Eliashberg theory (on r2SCAN's linear response, with PBEsol's spin-orbit correction) gives Ta4ReC4 (I4/m, no. 87) (spin-orbit: if heavy) a superconducting T_c within the isotropic approximation to Eliashberg theory of 5.6 K, an anisotropic Eliashberg Tc with the r2SCAN functional (incl. SOC correction, if any) of 5.6 K, a dimensionless e-ph coupling constant of 0.79, an ω_log (r2SCAN, with any SOC correction) of 15.4 meV, a Sommerfeld constant from r2SCAN with any spin-orbit coupling correction included of 10.75 mJ/(mol K²) and a clean-limit λ_L (r2SCAN, SOC-corrected where applicable) of 63 nm.
Eliashberg theory (on r2SCAN's linear response, with PBEsol's spin-orbit correction) gives In5Te6 (R-3m, no. 166) (spin-orbit: if heavy) a superconducting T_c within the isotropic approximation to Eliashberg theory of 2.3 K, an anisotropic Eliashberg Tc with the r2SCAN functional (incl. SOC correction, if any) of 2.4 K, a dimensionless e-ph coupling constant of 0.82, an ω_log (r2SCAN, with any SOC correction) of 5.6 meV, a Sommerfeld constant from r2SCAN with any spin-orbit coupling correction included of 13.58 mJ/(mol K²) and a clean-limit λ_L (r2SCAN, SOC-corrected where applicable) of 67 nm.
isotropic Eliashberg theory in r2SCAN predicts that NiSi2 (Fm-3m, no. 225) has a superconducting T_c within the isotropic approximation to Eliashberg theory of 0.0 K.
isotropic Eliashberg theory in r2SCAN gives MgAgIn14 (P4/mmm, no. 123) a superconducting T_c within the isotropic approximation to Eliashberg theory of 3.4 K.
isotropic Eliashberg theory in r2SCAN gives Zr3RuO (Pnma, no. 62) a superconducting T_c within the isotropic approximation to Eliashberg theory of 5.1 K.
isotropic Eliashberg theory in r2SCAN gives PdP3 (Im-3, no. 204) (spin-orbit: if heavy) a superconducting T_c within the isotropic approximation to Eliashberg theory of 6.3 K.
isotropic Eliashberg theory in r2SCAN gives Y4As3 (R-3m, no. 166) a superconducting T_c within the isotropic approximation to Eliashberg theory of 0.0 K.